Computed values

Formula & Symmetry & Theory & Result \\
\hline
Zr4ZnAlN2 & P-6m2 & DFT (r2SCAN) & 4d-projected electron count per Zr site in the occupied bands 2.8; normalized first moment of the occupied Zr 4d projected density of states about EF -2.55 eV; 3d-projected electron count per Zn site in the occupied bands 9.9; normalized first moment of the occupied Zn 3d projected density of states about EF -6.93 eV; 3p-projected electron count per Al site in the occupied bands 2.2; normalized first moment of the occupied Al 3p projected density of states about EF -2.32 eV \\
orthorhombic Y3ScP4 & Cmmm, #65 & DFT (r2SCAN) & 4d-projected electron count per Y site in the occupied bands 2.0; 3d-projected electron count per Sc site in the occupied bands 1.7; 3p-projected electron count per P site in the occupied bands 4.0; normalized first moment of the occupied P 3p projected density of states about EF -2.27 eV \\
BaCaSe2 & R-3m & r²SCAN+rVV10 & 5p-projected electron count per Ba site in the occupied bands 6.0; mean energy of the filled barium 5p states measured from the valence band edge -12.08 eV; 4p-projected electron count per Se site in the occupied bands 5.4; mean energy of the filled selenium 4p states measured from the valence band edge -1.21 eV \\
Au2TiSn & P4/mmm & DFT (r2SCAN) & 5p-projected electron count per Sn site in the occupied bands 3.0; normalized first moment of the occupied Sn 5p projected density of states about EF -3.76 eV \\
tetragonal Ti5Ge2Bi & I4/mcm, #140 & DFT (r2SCAN) & 3d-projected electron count per Ti site in the occupied bands 3.0; normalized first moment of the occupied Ti 3d projected density of states about EF -1.31 eV; 4s-projected electron count per Ge site in the occupied bands 1.4; normalized first moment of the occupied Ge 4s projected density of states about EF -9.12 eV; 4p-projected electron count per Ge site in the occupied bands 3.2; normalized first moment of the occupied Ge 4p projected density of states about EF -3.11 eV \\
tetragonal SrCu2Zn2 & I4/mmm, #139 & DFT (r2SCAN) & 3d-projected electron count per Cu site in the occupied bands 9.8; normalized first moment of the occupied Cu 3d projected density of states about EF -3.09 eV; 3d-projected electron count per Zn site in the occupied bands 10; normalized first moment of the occupied Zn 3d projected density of states about EF -7.44 eV \\
triclinic TlCuCoCl5 & P1, #1 & r²SCAN+U+rVV10 & 6s-projected electron count per Tl site in the occupied bands 2.0; mean energy of the filled thallium 6s states measured from the valence band edge -2.83 eV; 6p-projected electron count per Tl site in the occupied bands 0.8; 3d-projected electron count per Cu site in the occupied bands 9.4; mean energy of the filled copper 3d states measured from the valence band edge -2.23 eV; 3d-projected electron count per Co site in the occupied bands 7.2 \\
tetragonal LaY2In & P4/mmm, #123 & DFT (r2SCAN) & 5d-projected electron count per La site in the occupied bands 2.5; normalized first moment of the occupied La 5d projected density of states about EF -0.97 eV; 4f-projected electron count per La site in the occupied bands 0.1; normalized first moment of the occupied La 4f projected density of states about EF -0.64 eV; 4d-projected electron count per Y site in the occupied bands 1.9; normalized first moment of the occupied Y 4d projected density of states about EF -1.28 eV \\
tetragonal LiYbO2 & I4_1/amd, #141 & DFT (r2SCAN) & 5d-projected electron count per Yb site in the occupied bands 1.3; mean energy of the filled ytterbium 5d states measured from the valence band edge -3.46 eV; 4f-projected electron count per Yb site in the occupied bands 13; mean energy of the filled ytterbium 4f states measured from the valence band edge -1.63 eV; 2p-projected electron count per O site in the occupied bands 5.0; mean energy of the filled oxygen 2p states measured from the valence band edge -2.83 eV \\
orthorhombic LaYPtZn & Amm2, #38 & DFT (r2SCAN) & 5d-projected electron count per Pt site in the occupied bands 9.0; normalized first moment of the occupied Pt 5d projected density of states about EF -3.40 eV; 3d-projected electron count per Zn site in the occupied bands 9.9; normalized first moment of the occupied Zn 3d projected density of states about EF -7.41 eV \\
cubic Co3Rh & Pm-3m, #221 & DFT (r2SCAN) & 3d-projected electron count per Co site in the occupied bands 7.7; normalized first moment of the occupied Co 3d projected density of states about EF -2.93 eV; 4d-projected electron count per Rh site in the occupied bands 8.4; normalized first moment of the occupied Rh 4d projected density of states about EF -3.16 eV \\
hexagonal NaTi3Bi5 & P6/mmm, #191 & r²SCAN+rVV10 & 3d-projected electron count per Ti site in the occupied bands 3.0; normalized first moment of the occupied Ti 3d projected density of states about EF -1.27 eV; 6s-projected electron count per Bi site in the occupied bands 1.8; normalized first moment of the occupied Bi 6s projected density of states about EF -10.90 eV; 6p-projected electron count per Bi site in the occupied bands 3.5; normalized first moment of the occupied Bi 6p projected density of states about EF -2.59 eV \\
Li6PS5I & Cc & DFT (r2SCAN) & 3p-projected electron count per P site in the occupied bands 2.8; 3p-projected electron count per S site in the occupied bands 5.0; mean energy of the filled sulfur 3p states measured from the valence band edge -1.46 eV; 5p-projected electron count per I site in the occupied bands 5.6; mean energy of the filled iodine 5p states measured from the valence band edge -1.16 eV \\
tetragonal TlCu2Te2 & I4/mmm, #139 & DFT (r2SCAN) & 6s-projected electron count per Tl site in the occupied bands 1.9; normalized first moment of the occupied Tl 6s projected density of states about EF -5.55 eV; 6p-projected electron count per Tl site in the occupied bands 1.0; 3d-projected electron count per Cu site in the occupied bands 9.8; normalized first moment of the occupied Cu 3d projected density of states about EF -2.71 eV; 5s-projected electron count per Te site in the occupied bands 1.8 \\
tetragonal Pd15Bi4Sb & P4/mmm, #123 & DFT (r2SCAN) & 5s-projected electron count per Sb site in the occupied bands 1.6; normalized first moment of the occupied Sb 5s projected density of states about EF -10.19 eV; 5p-projected electron count per Sb site in the occupied bands 3.1; normalized first moment of the occupied Sb 5p projected density of states about EF -5.03 eV \\
Sc5RhAg4 & P4/mmm & DFT (r2SCAN) & 3d-projected electron count per Sc site in the occupied bands 1.8; normalized first moment of the occupied Sc 3d projected density of states about EF -1.93 eV; 4d-projected electron count per Rh site in the occupied bands 8.5; normalized first moment of the occupied Rh 4d projected density of states about EF -2.83 eV; 4d-projected electron count per Ag site in the occupied bands 9.7; normalized first moment of the occupied Ag 4d projected density of states about EF -5.39 eV \\